Calculated properties

When electrons in AgZn2GaS4 (I-42m) is calculated with HSE06 + SOC, the 900 K Seebeck coefficient when doped to 1e+18 carriers per cubic centimeter is -432 μV/K, the 900 K Seebeck coefficient when doped to 1e+19 carriers per cubic centimeter is -240 μV/K and the 900 K Seebeck coefficient when doped to 1e+20 carriers per cubic centimeter is -88 μV/K.
When holes in antifluorite Rb2Te (Fm-3m) is calculated with HSE06 + SOC (remark: The holes are so heavy that they may hop rather than move in bands, which the calculation assumes), the 900 K Seebeck coefficient when doped to 1e+18 carriers per cubic centimeter is 808 μV/K, the 900 K Seebeck coefficient when doped to 1e+19 carriers per cubic centimeter is 609 μV/K, the 900 K Seebeck coefficient when doped to 1e+20 carriers per cubic centimeter is 411 μV/K and the 900 K Seebeck coefficient when doped to 1e+21 carriers per cubic centimeter is 210 μV/K.
When electrons as charge carriers in teepleite (Na2BO4H4Cl) is calculated with HSE06 + SOC, the 900 K Seebeck coefficient when doped to 1e+18 carriers per cubic centimeter is -545 μV/K, the 900 K Seebeck coefficient when doped to 1e+19 carriers per cubic centimeter is -348 μV/K and the 900 K Seebeck coefficient when doped to 1e+20 carriers per cubic centimeter is -165 μV/K.
When electrons as charge carriers in beta-MoMgO4 is calculated with r2SCAN + SOC, the 900 K Seebeck coefficient when doped to 1e+18 carriers per cubic centimeter is -815 μV/K, the 900 K Seebeck coefficient when doped to 1e+19 carriers per cubic centimeter is -617 μV/K, the 900 K Seebeck coefficient when doped to 1e+20 carriers per cubic centimeter is -419 μV/K and the 900 K Seebeck coefficient when doped to 1e+21 carriers per cubic centimeter is -224 μV/K.
We ran r2SCAN + SOC on holes in Bi2TeI (R-3m) (remark: The undoped crystal's own electrons and holes change the coefficient by 10 μV/K or more up to 10²⁰ per cm³ at 300 K, up to 10²⁰ at 600 K and up to 10²¹ at 900 K, and the second set's often at heavier doping and lower temperature too. Those values, of which some even have their sign reversed, hang on the overlap, and on giving electrons and holes the same relaxation time. r2SCAN can close a real gap. HSE06 gives these bands no gap) and found that its 900 K Seebeck coefficient when doped to 1e+20 carriers per cubic centimeter is 12 μV/K and its 900 K Seebeck coefficient when doped to 1e+21 carriers per cubic centimeter is 48 μV/K.
We ran HSE06 + SOC on electrons as charge carriers in Ga3AsSe3 (Cm) and found that its 900 K Seebeck coefficient when doped to 1e+18 carriers per cubic centimeter is -436 μV/K, its 900 K Seebeck coefficient when doped to 1e+19 carriers per cubic centimeter is -255 μV/K and its 900 K Seebeck coefficient when doped to 1e+20 carriers per cubic centimeter is -151 μV/K.
When holes in monoclinic ScOF (P21/c) is calculated with HSE06 + SOC, the 900 K Seebeck coefficient when doped to 1e+18 carriers per cubic centimeter is 860 μV/K, the 900 K Seebeck coefficient when doped to 1e+19 carriers per cubic centimeter is 662 μV/K, the 900 K Seebeck coefficient when doped to 1e+20 carriers per cubic centimeter is 464 μV/K and the 900 K Seebeck coefficient when doped to 1e+21 carriers per cubic centimeter is 266 μV/K.
When holes in Cu2SiSe2S (Cmc2_1) is calculated with r2SCAN + SOC (remark: The undoped crystal's own electrons and holes change the coefficient by 10 μV/K or more up to 10¹⁸ per cm³ at 900 K, and the second set's often at heavier doping and lower temperature too. Those values hang on the gap, and on giving electrons and holes the same relaxation time. r2SCAN usually makes a gap too narrow. HSE06 gives these bands a gap of 1.87 eV), the 900 K Seebeck coefficient when doped to 1e+18 carriers per cubic centimeter is 631 μV/K, the 900 K Seebeck coefficient when doped to 1e+19 carriers per cubic centimeter is 498 μV/K, the 900 K Seebeck coefficient when doped to 1e+20 carriers per cubic centimeter is 306 μV/K and the 900 K Seebeck coefficient when doped to 1e+21 carriers per cubic centimeter is 148 μV/K.
When holes in Li2TiSiO5 (P4/nmm) is calculated with r2SCAN + SOC, the 900 K Seebeck coefficient when doped to 1e+18 carriers per cubic centimeter is 726 μV/K, the 900 K Seebeck coefficient when doped to 1e+19 carriers per cubic centimeter is 528 μV/K, the 900 K Seebeck coefficient when doped to 1e+20 carriers per cubic centimeter is 333 μV/K and the 900 K Seebeck coefficient when doped to 1e+21 carriers per cubic centimeter is 164 μV/K.
When electrons in c-Zr3N4 (I-43d) is calculated with HSE06 + SOC, the 900 K Seebeck coefficient when doped to 1e+18 carriers per cubic centimeter is -580 μV/K, the 900 K Seebeck coefficient when doped to 1e+19 carriers per cubic centimeter is -383 μV/K, the 900 K Seebeck coefficient when doped to 1e+20 carriers per cubic centimeter is -196 μV/K and the 900 K Seebeck coefficient when doped to 1e+21 carriers per cubic centimeter is -65 μV/K.
We ran r2SCAN + SOC on electrons as charge carriers in Zn2SiSe4 (I-42m) and found that its 900 K Seebeck coefficient when doped to 1e+18 carriers per cubic centimeter is -468 μV/K, its 900 K Seebeck coefficient when doped to 1e+19 carriers per cubic centimeter is -276 μV/K and its 900 K Seebeck coefficient when doped to 1e+20 carriers per cubic centimeter is -135 μV/K.
We ran HSE06 + SOC on electrons as charge carriers in cubic perovskite SrCsF3 and found that its 900 K Seebeck coefficient when doped to 1e+18 carriers per cubic centimeter is -538 μV/K, its 900 K Seebeck coefficient when doped to 1e+19 carriers per cubic centimeter is -342 μV/K and its 900 K Seebeck coefficient when doped to 1e+20 carriers per cubic centimeter is -159 μV/K.
We ran r2SCAN + SOC on electrons in BiCu2AlSe4 (I-42m) (remark: The undoped crystal's own electrons and holes change the coefficient by 10 μV/K or more up to 10¹⁹ per cm³ at 300 K, up to 10²⁰ at 600 K and up to 10²⁰ at 900 K, and the second set's often at heavier doping and lower temperature too. Those values, of which some even have their sign reversed, hang on the gap, and on giving electrons and holes the same relaxation time. r2SCAN usually makes a gap too narrow. HSE06 gives these bands a gap of 0.38 eV) and found that its 900 K Seebeck coefficient when doped to 1e+18 carriers per cubic centimeter is 23 μV/K, its 900 K Seebeck coefficient when doped to 1e+19 carriers per cubic centimeter is 13 μV/K, its 900 K Seebeck coefficient when doped to 1e+20 carriers per cubic centimeter is -71 μV/K and its 900 K Seebeck coefficient when doped to 1e+21 carriers per cubic centimeter is -85 μV/K.
When electrons as charge carriers in wurtzite AlAs is calculated with r2SCAN + SOC, the 900 K Seebeck coefficient when doped to 1e+18 carriers per cubic centimeter is -728 μV/K, the 900 K Seebeck coefficient when doped to 1e+19 carriers per cubic centimeter is -530 μV/K, the 900 K Seebeck coefficient when doped to 1e+20 carriers per cubic centimeter is -333 μV/K and the 900 K Seebeck coefficient when doped to 1e+21 carriers per cubic centimeter is -148 μV/K.
When electrons as charge carriers in ordered Ge0.75Si0.25O2 (P3_221) is calculated with r2SCAN + SOC, the 900 K Seebeck coefficient when doped to 1e+18 carriers per cubic centimeter is -539 μV/K, the 900 K Seebeck coefficient when doped to 1e+19 carriers per cubic centimeter is -342 μV/K and the 900 K Seebeck coefficient when doped to 1e+20 carriers per cubic centimeter is -160 μV/K.
When holes in BaAl(BO3)F2 (P-62c) is calculated with HSE06 + SOC (remark: The holes are so heavy that they may hop rather than move in bands, which the calculation assumes), the 900 K Seebeck coefficient when doped to 1e+18 carriers per cubic centimeter is 879 μV/K, the 900 K Seebeck coefficient when doped to 1e+19 carriers per cubic centimeter is 681 μV/K, the 900 K Seebeck coefficient when doped to 1e+20 carriers per cubic centimeter is 482 μV/K and the 900 K Seebeck coefficient when doped to 1e+21 carriers per cubic centimeter is 283 μV/K.
When electrons as charge carriers in Al2Zn3Se6 (R3) is calculated with HSE06 + SOC, the 900 K Seebeck coefficient when doped to 1e+18 carriers per cubic centimeter is -418 μV/K, the 900 K Seebeck coefficient when doped to 1e+19 carriers per cubic centimeter is -228 μV/K and the 900 K Seebeck coefficient when doped to 1e+20 carriers per cubic centimeter is -92 μV/K.
We ran r2SCAN + SOC on holes in ZrAg2Sr2S5 (C2/m) (remark: The undoped crystal's own electrons and holes change the coefficient by 10 μV/K or more up to 10¹⁸ per cm³ at 600 K and up to 10¹⁹ at 900 K, and the second set's often at heavier doping and lower temperature too. Those values, of which some even have their sign reversed, hang on the gap, and on giving electrons and holes the same relaxation time. r2SCAN usually makes a gap too narrow. HSE06 gives these bands a gap of 1.16 eV) and found that its 900 K Seebeck coefficient when doped to 1e+19 carriers per cubic centimeter is 334 μV/K, its 900 K Seebeck coefficient when doped to 1e+20 carriers per cubic centimeter is 237 μV/K and its 900 K Seebeck coefficient when doped to 1e+21 carriers per cubic centimeter is 104 μV/K.
When electrons as charge carriers in BaLiP (P6_3/mmc) is calculated with HSE06 + SOC, the 900 K Seebeck coefficient when doped to 1e+18 carriers per cubic centimeter is -687 μV/K, the 900 K Seebeck coefficient when doped to 1e+19 carriers per cubic centimeter is -489 μV/K, the 900 K Seebeck coefficient when doped to 1e+20 carriers per cubic centimeter is -295 μV/K and the 900 K Seebeck coefficient when doped to 1e+21 carriers per cubic centimeter is -130 μV/K.
When electrons as charge carriers in ordered PbZr0.6Ti0.4O3 (Cmm2) is calculated with r2SCAN + SOC, the 900 K Seebeck coefficient when doped to 1e+18 carriers per cubic centimeter is -697 μV/K, the 900 K Seebeck coefficient when doped to 1e+19 carriers per cubic centimeter is -499 μV/K, the 900 K Seebeck coefficient when doped to 1e+20 carriers per cubic centimeter is -302 μV/K and the 900 K Seebeck coefficient when doped to 1e+21 carriers per cubic centimeter is -112 μV/K.
When holes in Al3YC3 (P6_3/mmc) is calculated with r2SCAN + SOC (remark: The undoped crystal's own electrons and holes change the coefficient by 10 μV/K or more up to 10¹⁸ per cm³ at 300 K, up to 10¹⁹ at 600 K and up to 10²⁰ at 900 K, and the second set's often at heavier doping and lower temperature too. Those values, of which some even have their sign reversed, hang on the gap, and on giving electrons and holes the same relaxation time. r2SCAN usually makes a gap too narrow. HSE06 gives these bands a gap of 0.60 eV), the 900 K Seebeck coefficient when doped to 1e+18 carriers per cubic centimeter is -85 μV/K, the 900 K Seebeck coefficient when doped to 1e+20 carriers per cubic centimeter is 159 μV/K and the 900 K Seebeck coefficient when doped to 1e+21 carriers per cubic centimeter is 93 μV/K.
We ran r2SCAN + SOC on electrons as charge carriers in HfGeO4 (I4_1/amd) and found that its 900 K Seebeck coefficient when doped to 1e+18 carriers per cubic centimeter is -547 μV/K, its 900 K Seebeck coefficient when doped to 1e+19 carriers per cubic centimeter is -351 μV/K and its 900 K Seebeck coefficient when doped to 1e+20 carriers per cubic centimeter is -168 μV/K.
We ran r2SCAN + SOC on holes in NaErPO4F (C2/m) (remark: The holes are so heavy that they may hop rather than move in bands, which the calculation assumes) and found that its 900 K Seebeck coefficient when doped to 1e+18 carriers per cubic centimeter is 892 μV/K, its 900 K Seebeck coefficient when doped to 1e+19 carriers per cubic centimeter is 694 μV/K, its 900 K Seebeck coefficient when doped to 1e+20 carriers per cubic centimeter is 496 μV/K and its 900 K Seebeck coefficient when doped to 1e+21 carriers per cubic centimeter is 298 μV/K.
We ran HSE06 + SOC on holes in ZnMg2N2 (I4/mmm) and found that its 900 K Seebeck coefficient when doped to 1e+18 carriers per cubic centimeter is 775 μV/K, its 900 K Seebeck coefficient when doped to 1e+19 carriers per cubic centimeter is 605 μV/K, its 900 K Seebeck coefficient when doped to 1e+20 carriers per cubic centimeter is 407 μV/K and its 900 K Seebeck coefficient when doped to 1e+21 carriers per cubic centimeter is 212 μV/K.
When electrons in Ag3SbSe2S2 (C2) is calculated with HSE06 + SOC, the 900 K Seebeck coefficient when doped to 1e+18 carriers per cubic centimeter is -447 μV/K, the 900 K Seebeck coefficient when doped to 1e+19 carriers per cubic centimeter is -257 μV/K and the 900 K Seebeck coefficient when doped to 1e+20 carriers per cubic centimeter is -112 μV/K.
We ran r2SCAN + SOC on electrons as charge carriers in As2Se3 (C2/m) (remark: The undoped crystal's own electrons and holes change the coefficient by 10 μV/K or more up to 10¹⁹ per cm³ at 900 K, and the second set's often at heavier doping and lower temperature too. Those values hang on the gap, and on giving electrons and holes the same relaxation time. r2SCAN usually makes a gap too narrow. HSE06 gives these bands a gap of 1.03 eV) and found that its 900 K Seebeck coefficient when doped to 1e+18 carriers per cubic centimeter is -316 μV/K, its 900 K Seebeck coefficient when doped to 1e+19 carriers per cubic centimeter is -391 μV/K, its 900 K Seebeck coefficient when doped to 1e+20 carriers per cubic centimeter is -226 μV/K and its 900 K Seebeck coefficient when doped to 1e+21 carriers per cubic centimeter is -98 μV/K.
When electrons as charge carriers in AuY3O6 (P-1) is calculated with HSE06 + SOC, the 900 K Seebeck coefficient when doped to 1e+18 carriers per cubic centimeter is -745 μV/K, the 900 K Seebeck coefficient when doped to 1e+19 carriers per cubic centimeter is -546 μV/K, the 900 K Seebeck coefficient when doped to 1e+20 carriers per cubic centimeter is -348 μV/K and the 900 K Seebeck coefficient when doped to 1e+21 carriers per cubic centimeter is -151 μV/K.
When holes in AgCuS (Cmcm) is calculated with HSE06 + SOC, the 900 K Seebeck coefficient when doped to 1e+18 carriers per cubic centimeter is 588 μV/K, the 900 K Seebeck coefficient when doped to 1e+19 carriers per cubic centimeter is 428 μV/K, the 900 K Seebeck coefficient when doped to 1e+20 carriers per cubic centimeter is 244 μV/K and the 900 K Seebeck coefficient when doped to 1e+21 carriers per cubic centimeter is 116 μV/K.
We ran r2SCAN + SOC on electrons as charge carriers in BiAsSe3 (R3m) (remark: The undoped crystal's own electrons and holes change the coefficient by 10 μV/K or more up to 10¹⁸ per cm³ at 600 K and up to 10¹⁹ at 900 K, and the second set's often at heavier doping and lower temperature too. Those values hang on the gap, and on giving electrons and holes the same relaxation time. r2SCAN usually makes a gap too narrow. HSE06 gives these bands a gap of 0.46 eV) and found that its 900 K Seebeck coefficient when doped to 1e+18 carriers per cubic centimeter is -60 μV/K, its 900 K Seebeck coefficient when doped to 1e+19 carriers per cubic centimeter is -167 μV/K and its 900 K Seebeck coefficient when doped to 1e+20 carriers per cubic centimeter is -168 μV/K.
When electrons in Sr3WN4 (Pmn21) is calculated with r2SCAN + SOC, the 900 K Seebeck coefficient when doped to 1e+18 carriers per cubic centimeter is -658 μV/K, the 900 K Seebeck coefficient when doped to 1e+19 carriers per cubic centimeter is -461 μV/K, the 900 K Seebeck coefficient when doped to 1e+20 carriers per cubic centimeter is -266 μV/K and the 900 K Seebeck coefficient when doped to 1e+21 carriers per cubic centimeter is -108 μV/K.
When holes in BaCaMgSb2 (Cmc21) is calculated with HSE06 + SOC, the 900 K Seebeck coefficient when doped to 1e+18 carriers per cubic centimeter is 252 μV/K, the 900 K Seebeck coefficient when doped to 1e+19 carriers per cubic centimeter is 321 μV/K and the 900 K Seebeck coefficient when doped to 1e+20 carriers per cubic centimeter is 159 μV/K.
We ran r2SCAN + SOC on electrons as charge carriers in Nb2SnO6 (R3) (remark: The electrons are so heavy that they may hop rather than move in bands, which the calculation assumes) and found that its 900 K Seebeck coefficient when doped to 1e+18 carriers per cubic centimeter is -793 μV/K, its 900 K Seebeck coefficient when doped to 1e+19 carriers per cubic centimeter is -595 μV/K, its 900 K Seebeck coefficient when doped to 1e+20 carriers per cubic centimeter is -396 μV/K and its 900 K Seebeck coefficient when doped to 1e+21 carriers per cubic centimeter is -200 μV/K.